First-principles data

With PET-OMat-S (machine-learned potential), we obtain for GaAlAsSb [R3m] a volume of the conventional unit cell (hexagonal axes) of 324.7 Å³, a number of formula units Z of 3 and a volume per atom of 27.06 Å³.
Calculations on Ag₂Hg₄B₂Se₃S₅ [P1] with HSE06 hybrid DFT yield a volume of the conventional unit cell of 352.7 Å³, a number of formula units Z of 1 and a volume per atom of 22.04 Å³.
Calculations on Sb₃Ga₂N₄As [R3m] with r²SCAN+SOC yield a volume of the conventional unit cell (hexagonal axes) of 575.9 Å³ and a number of formula units Z of 3.
With DFT (PBE), we obtain for Zr3SiO8 [C2/m] a volume of the conventional unit cell (24 atoms) of 280.7 Å³.
With PET-OMAD-S (machine-learned potential), we obtain for In₂AuBi₃ [Cm] a volume of the conventional unit cell of 331.0 Å³ and a number of formula units Z of 2.
Calculations on ScAuZnIn [F4̄3m] with DFT (PBEsol) yield a volume of the conventional unit cell of 289.9 Å³ and a number of atoms in the cell of 16.
Calculations on NdRh₂As₂ [P4/nmm] with MACE-MPA-0 (machine-learned potential) yield a volume of the conventional unit cell of 184.9 Å³ and a number of atoms in the cell of 10.
Calculations on Hf₂W₂N₃ [Imm2] with r2SCAN meta-GGA yield a volume of the conventional unit cell (Z = 2) of 167.2 Å³.
With DFT (PBE), we obtain for NaTl-type LiCd a volume of the conventional unit cell (16 atoms) of 293.4 Å³.
With PET-OMAD-S (machine-learned potential), we obtain for MgCdTe2 [R3m] a volume of the conventional unit cell (hexagonal axes) of 405.2 Å³ and a number of formula units Z of 3.
With r²SCAN+rVV10, we obtain for InPS₄ [I4̄] a volume of the conventional unit cell of 288.4 Å³, a number of atoms in the cell of 12 and a volume per atom of 24.03 Å³.
Calculations on SrLa₂As₃ [P3̄m1] with r²SCAN+rVV10 yield a volume of the conventional unit cell of 180.5 Å³, a number of atoms in the cell of 6 and a volume per atom of 30.09 Å³.